DFT results

According to SevenNet-l3i5 (machine-learned potential), monoclinic Mg3S2Se (space group Cc) has a cell volume of 583.6 Å³ and a number of atoms in the cell of 24.

At the r2SCAN meta-GGA level, cubic NaOsF6 (space group Fm-3m) shows a cell volume (Z = 4) of 573.1 Å³ and a volume per atom of 17.91 Å³.